Simulation summary

DFT (PBEsol) run on (010) Pt₃SSe₃Te₂ surface (Cm, No. 8), 5.8 Å thick (remark: doubtful: the cell's symmetry or starting geometry may have kept it from a lower structure) finished: film thickness (nucleus to nucleus) = 4.387 Å